DFT results

Within r2SCAN, Ra2CaSeO6 (space group Fm-3m, No. 225) is found to have a conventional cell volume of 579.9 Å³ and a number of atoms in the cell of 40.